Calculated properties

We ran r2SCAN meta-GGA on orthorhombic Zr<sub>3</sub>Zn<sub>11</sub> (No. 71) and found that its electrons per atom (filled shells, Zr 4d) is 3.7, its band centre from the Fermi level (filled shells, Zr 4d) is -1.82 eV, its electrons per atom (filled shells, Zn 3d) is 9.9 and its band centre from the Fermi level (filled shells, Zn 3d) is -7.50 eV. When monoclinic MgLi<sub>2</sub>SiS<sub>2</sub>Se<sub>2</sub> (No. 5) is calculated with MS0, the electron effective mass is 0.52 m_e. When rhombohedral HgCdS<sub>2</sub> (No. 166) is calculated with r2SCAN+rVV10, the mean Bader charge (Hg) is 0.46 e, the mean Bader charge (Cd) is 1.03 e and the mean Bader charge (S) is -0.75 e. When tetragonal Zr<sub>5</sub>NiSb<sub>9</sub> (No. 85) is calculated with r2SCAN meta-GGA, the elastic constant (C11) is 197 GPa, the elastic constant (C12) is 36.8 GPa, the elastic constant (C13) is 55.7 GPa, the elastic constant (C33) is 183 GPa, the elastic constant (C44) is 41.5 GPa and the elastic constant (C66) is 64.3 GPa. When orthorhombic Co<sub>2</sub>RhSn<sub>3</sub> (No. 65) is calculated with r2SCAN meta-GGA, the volume is 18 Å³/atom. When hexagonal Na<sub>3</sub>Ca<sub>3</sub>GaP<sub>4</sub> (No. 186) is calculated with r2SCAN meta-GGA, the electron density of states mass is 0.37 m_e, the effective density of conduction states at 300 K is 5.7e+18 per cm³, the distance to the next conduction band is 0.77 eV, the hole mass is 0.53 m_e, the hole density of states mass is 0.66 m_e and the effective density of valence states at 300 K is 1.3e+19 per cm³. When P2/c MgWO4(010) on P3121 BeF2(10-10) is calculated with r2SCAN+rVV10 with HSE06 band edges, the valence offset (film less substrate) is 2.11 eV and the conduction offset (film less substrate) is -4.14 eV. We ran HSE06 + spin-orbit coupling on p-type transport in triclinic Na<sub>4</sub>P<sub>4</sub>O<sub>12</sub>·4H<sub>2</sub>O (No. 2) (remark: The holes are so heavy that they may hop rather than move in bands, which the calculation assumes) and found that its Seebeck coefficient at 300 K (doping 1e+18 per cm³) is 729 μV/K, its Seebeck coefficient at 300 K (doping 1e+19 per cm³) is 531 μV/K, its Seebeck coefficient at 300 K (doping 1e+20 per cm³) is 333 μV/K and its Seebeck coefficient at 300 K (doping 1e+21 per cm³) is 137 μV/K.